Calculated properties

YbAgS2 in I41/amd was studied in r2SCAN (remark: the magnetic order is undecided), where its highest magnetic moment on any atom equals 0.60 μB, its saturation magnetisation μ_0M_s equals 0.09 T, its magnitude of the spin polarization at the Fermi level equals 84 % and its energy by which FM order is favored over the best competing order equals 2 meV per magnetic atom.
Within PBEsol, HfWO4 in I41md is found to have a heat of formation of -2.6 eV/atom.
The point defect In_Ag in AgInGeTe4 in I-4 (under the most favorable growth conditions for the defect) was studied in r²SCAN+rVV10 with HSE06 band edges, where its formation energy in the +2 charge state with the Fermi level at the valence band maximum equals -0.15 eV.
Within r2SCAN, YCu2Au4 in I4/mmm is found to have a DOS(EF) (with SOC) of 0.46 per eV per atom.
K2Mn3S4 in P2/c was studied in r²SCAN shifted to the HSE06 gap, where its static refractive index n(0) equals 2.10, its optical dielectric constant equals 4.41, its refractive index n (λ = 589 nm) equals 2.19, its optical birefringence (λ → ∞) equals 0.098, its Δn at 589 nm equals 0.121 and its Abbe coefficient equals 16.
Within r2SCAN, Sc2NiPt in Fm-3m is found to have an electronic DOS at the Fermi energy of 0.61 per eV per atom.
Sr3La2Co4FeO15 in P1 was studied in HSE06, where its calculated Eg (one spin channel) equals 2.24 eV.
Within r²SCAN with HSE06 band edges, the point defect Cd_i in Mg2CdO3 in P-3m1 (under the most favorable growth conditions for the defect) is found to have a defect formation energy at mid-gap of 6.20 eV.
Within r2SCAN, Na3IrO4 in Cmmm (at T = 300 K) is found to have an a-axis phonon thermal conductivity κph of 5.0 W/(m·K), a lattice thermal conductivity along the b axis of 5.2 W/(m·K) and a phonon thermal conductivity parallel to c of 17 W/(m·K).
Within PBEsol, AgSnBi in I4mm (remark: without LO-TO splitting) is found to have a maximum zone-center phonon frequency (no LO-TO splitting) of 106 1/cm.
Within r2SCAN, Nb2O3 in C2/c (at T = 300 K) is found to have a cubic anharmonic force as a percentage of the harmonic force at classical thermal displacements of 13, a Γ_4ph as a percentage of Γ_total for heat-carrying phonons of 1 and a percentage of κ_lat carried by phonon coherences of 1.
Within r²SCAN-L, PdIn6 in P4/mmm is found to have a mean density of states in a window of roughly ±0.4 eV centred on EF of 0.454 states/eV per atom.
Zr3AgO in Cmcm was studied in r2SCAN, where its modulus of rigidity equals 63.6 GPa, its Young modulus equals 166 GPa, its Poisson ratio (ν) equals 0.31, its mass density equals 7.50 g/cm³, its bulk modulus B equals 142 GPa and its universal anisotropy factor AU equals 0.07.
ordered GaSb0.25As0.75 in P-43m was studied in r²SCAN+rVV10, where its energy separation ΔE to the next valence band equals 0.00 eV.
Within r2SCAN, Ba2MgAl3Ge4 in P-4m2 is found to have a germanium 4p occupation number per atom of 3.4 and a centroid of the occupied Ge 4p PDOS (EF = 0) of -3.02 eV.
Sc2InN in P63/mmc was studied in r2SCAN, where its Fermi velocity (RMS average) equals 4.63 10⁵ m/s, its plasma frequency ωp along a equals 5.01 eV, its plasma frequency ωp along b equals 5.01 eV and its plasma frequency along the c axis equals 1.88 eV.